First-principles data

Formula & Symmetry & System & Theory & Remark & Result \\
\hline
orthorhombic Sc$_4$S$_3$ & Cmmm, No. 65 & (110) slab, half a layer of S termination above 2 Sc & r2SCAN meta-GGA & - & surface energy σ 1.36 J m-2 \\
rhombohedral manganese & R-3m, No. 166 & +2% biaxial strain in the (0001) plane & r2SCAN meta-GGA & - & frequency of the lowest Γ-point optical mode (negative values denote imaginary frequencies) 89.02 cm-1 \\
cubic VCoSi & F-43m, No. 216 & - & DFT-LDA & - & bulk modulus 222 GPa \\
cubic Nb$_3$Al$_2$N & P4$_1$32, No. 213 & - & r2SCAN meta-GGA & - & formation energy per atom -0.80 eV/atom \\
MgVO3 & Pnma & - & r2SCAN+U and HSE06 & - & high-frequency dielectric constant ε$_∞$ 5.68; index of refraction 2.38; linear birefringence 0.163; reflectance in the transparent region below the gap 0.167; electronic polarisability 6.93 Å³ per formula unit; frequency of the highest polar LO mode 867 cm-1 \\
triclinic Cu$_2$Pt$_3$O$_8$ & P-1, No. 2 & - & r2SCAN meta-GGA & - & formation energy per atom -0.60 eV/atom \\
monoclinic TiNb$_5$C$_4$ & C2/m, No. 12 & - & r2SCAN meta-GGA & - & 450 nm reflectance 48 %; 550 nm reflectance 50 %; 633 nm reflectance 52 %; 650 nm reflectance 53 % \\
monoclinic Li$_5$TaO$_5$ & C2/c, No. 15 & - & r2SCAN meta-GGA & - & rms displacement of O along the a axis at 298 K 0.089 angstrom; O rms displacement from equilibrium along b, ⟨u_b²⟩^(1/2), at 298 K 0.101 angstrom; rms vibrational amplitude of oxygen in the c direction at 298 K 0.087 angstrom \\
rhombohedral Al$_3$B$_2$P$_5$ & R3m, No. 160 & Ga-on-Al substitution (site 2 of 3), 1 in 9 & r2SCAN meta-GGA & - & unit-cell edge length a 3.602 angstrom; c 45.17 angstrom; avg. dopant–NN distance (4 neighbors) 2.299 angstrom; relative variation of the volume per atom -0.162 % \\
RbAgCoCl4 & P21/m & - & r2SCAN+U+rVV10 & - & Cl 3p orbital occupancy per atom 5.6; barycentre of the filled part of the Cl 3p band referenced to the valence band edge E$_v$ -2.35 eV \\
Sr2IrPtGa4 & Amm2 & +0.75% biaxial strain in the (001) plane & r2SCAN meta-GGA & - & electronic DOS in a window of about ±0.2 eV centered on the Fermi energy 0.406 states/eV per atom; strain energy 0.977 meV per atom; ⟨σ$_∥$⟩ (tension positive) 1.188 GPa \\
rhombohedral PdRhSe$_3$ & R-3, No. 148 & - & r2SCAN meta-GGA & - & ρλ along the worst axis 21.7 ×10⁻¹⁶ Ω m² \\
NaBr (100) on top of KNdTe$_2$ (10-14) & - & - & r2SCAN+rVV10 & - & work of separation (WoS) 0.269 J m-2; shortest nearest-neighbour distance across the interface 3.24 angstrom; interface dipole -0.482 eV \\
triclinic Cs$_2$Al$_2$O(AsO$_4$)$_2$ & P-1, No. 2 & - & r2SCAN meta-GGA & - & formation energy per atom -2.25 eV/atom \\
monoclinic InIrSe$_3$ & C2/m, No. 12 & - & r2SCAN+rVV10 shifted to the HSE06 gap & - & calculated onset–gap separation (E$_{onset}$ − E$_{gap}$) 0.43 eV; E$_{onset}$ (direct absorption, α = 10/μm) 1.61 eV; α at 589 nm (direct transitions only) 31 per μm; photovoltaic efficiency limit of a 0.5 μm film from direct optical transitions 19.1 % \\
orthorhombic Ca$_4$N$_2$S & Cmcm, No. 63 & at 300 K & r2SCAN meta-GGA & - & ω at 50% κ$_{ph}$ accumulation (100 nm grains) 103 cm-1; ω at 90% κ$_{ph}$ accumulation (100 nm grains) 249 cm-1 \\
SiB$_{0.5}$N$_{1.833}$ glass (ρ = 2.854 g/cm³) & - & - & r2SCAN+rVV10 & a learned potential made the glass; this method failed its lab check; its conductivities tend to be low & κ$_{AF}$(300 K) 1.43 W/m-K; thermal diffusivity at 300 K 0.693 mm²/s \\
Ti$_2$InN (0001) on top of WS$_2$ (0001) & - & - & r2SCAN+rVV10 & - & shortest nearest-neighbour distance across the interface 2.45 angstrom; interface dipole 0.485 eV \\
orthorhombic NdErSe$_3$ & Cmcm, No. 63 & - & r2SCAN+rVV10 & 4f levels left out & E above hull 0.0 meV per atom; volumetric mass density 6.97 g/cm^3 \\
LiCeF4 & I41/a & - & HSE06 hybrid DFT & - & size of the largest magnetic moment inside any cerium atomic sphere 0.94 μB \\
triclinic C$_{15}$H$_{15}$N$_5$O$_2$ & P-1, No. 2 & - & r2SCAN+rVV10 shifted to the HSE06 gap & - & calculated onset–gap separation (E$_{onset}$ − E$_{gap}$) 0.00 eV; E$_{onset}$ (direct absorption, α = 10/μm) 2.12 eV; photovoltaic efficiency limit of a 0.5 μm film from direct optical transitions 21.2 % \\
orthorhombic MgAg$_2$Ga$_5$ & Pbam, No. 55 & - & r2SCAN meta-GGA & - & average volume per atom 17.8 Å³/atom \\
monoclinic PuSbOS$_2$ & P2$_1$/m, No. 11 & - & r2SCAN+rVV10 & - & electronic density of states N(E$_F$) with SO coupling 0.65 per eV per atom \\
rhombohedral Sn$_3$S$_4$ & R-3m, No. 166 & hole transport & r2SCAN+SOC & The undoped crystal's own electrons and holes change the coefficient by 10 μV/K or more up to 10²¹ per cm³ at 300 K, up to 10²¹ at 600 K and up to 10²¹ at 900 K, and the second set's often at heavier doping and lower temperature too. Those values hang on the overlap, and on giving electrons and holes the same relaxation time. r2SCAN can close a real gap. HSE06 gives these bands no gap & Seebeck coefficient S at T = 300 K and doping concentration 1e+18 cm⁻³ 13 μV K⁻¹; Seebeck coefficient S at T = 300 K and doping concentration 1e+19 cm⁻³ 13 μV K⁻¹; Seebeck coefficient S at T = 300 K and doping concentration 1e+20 cm⁻³ 14 μV K⁻¹; Seebeck coefficient S at T = 300 K and doping concentration 1e+21 cm⁻³ 10 μV K⁻¹ \\
La2Ag2Al & Immm & - & r2SCAN meta-GGA & - & frequency of the lowest Γ-point optical mode (negative values denote imaginary frequencies) 60.38 cm-1 \\
tetragonal HfTi$_2$Zn$_3$ & P4/mmm, No. 123 & - & PET-OMat-S (machine-learned potential) & - & formation energy per atom -0.20 eV/atom \\
rhombohedral ordered Sn$_{0.3}$Ge$_{0.1}$Si$_{0.6}$ & R3m, No. 160 & +2.25% shear strain between [0001] and [11-20] & MS0 & - & calculated E$_g$ 0.31 eV \\
tetragonal AgCuHgSnS$_4$ & I-4, No. 82 & - & r2SCAN+SOC & The undoped crystal's own electrons and holes change the coefficient by 10 μV/K or more up to 10¹⁹ per cm³ at 300 K, up to 10²⁰ at 600 K and up to 10²⁰ at 900 K, and the second set's often at heavier doping and lower temperature too. Those values, of which some even have their sign reversed, hang on the gap, and on giving electrons and holes the same relaxation time. r2SCAN usually makes a gap too narrow. HSE06 gives these bands a gap of 0.72 eV & 300 K conductivity-to-relaxation-time ratio (undoped) 0.46 ×10¹⁸ per Ω m s; 600 K conductivity-to-relaxation-time ratio (undoped) 1.5 ×10¹⁸ per Ω m s; 900 K conductivity-to-relaxation-time ratio (undoped) 3.2 ×10¹⁸ per Ω m s \\
monoclinic CsTlNbBr$_6$ & C2/c, No. 15 & - & r2SCAN+rVV10 & - & width of the fully spin-polarized energy window below the VBM 1.54 eV; width of the fully spin-polarized energy window above the CBM 0.47 eV \\
V2Pt3Se5Te5 & Cm & - & r2SCAN+D3(BJ) & - & magnetization M 0.15 Bohr magnetons per atom \\
tetragonal magnesium indium telluride & I-4, No. 82 & - & HSE06 hybrid DFT & - & formation energy per atom -0.63 eV/atom \\
monoclinic Al$_4$Rh$_2$O$_9$ & C2/m, No. 12 & - & HSE06 hybrid DFT & - & formation energy per atom -2.40 eV/atom \\